Computed values

Compound, Space group, Theory, Remark, Net moment [μB/formula unit]
MgSeO4, "Cmcm, No. 63", optB86b-vdW, -, 0.00
GdPt5, "P6/mmm, No. 191", rSCAN, -, 6.99
NaNiRhF6, "P42nm, No. 102", DFT-r2SCAN, another spin order may be lower, 2.00
MnMoO4, I41/a, DFT-HSE06, -, 0.00
MoCoGe, F-43m, DFT-r2SCAN, -, 0.98
SrSi2, "P6/mmm, No. 191", DFT-PBE, -, 0.00
OsSe2Br12, "C2/m, No. 12", optB88-vdW, other calculations of this phase find no net moment, 1.91
TiWTe4, "Pmn21, No. 31", r2SCAN+rVV10, the magnetic order is undecided, 0.00
Na7Co2O6, C2/c, DFT-HSE06, -, 1.00
Al16Ti7OsO40, "Pmm2, No. 25", DFT-HSE06, the magnetic order is undecided, 2.00
RbIrPoO6, "P312, No. 149", DFT-HSE06, other calculations of this phase find no net moment, 2.00
GeSb3Se6, "R3, No. 146", rev-vdW-DF2, -, 0.00
BaNiFeF7, C2, PBE+U, -, 0.00
Sc2Ta3N5, "P-6m2, No. 187", DFT-r2SCAN, -, 0.00
DyPtAs, "P63/mmc, No. 194", DFT-r2SCAN, 4f moments left out, 0.00
Ti9N, "P6322, No. 182", DFT-r2SCAN, -, 0.00